crystal & space group & theory & volume of the conventional unit cell (8 atoms) [Å³] \\
\hline
TmCoC2 & Amm2 & r2SCAN & 91.28 \\
orthorhombic HgSe & Pnma, #62 & rVV10 & 231.2 \\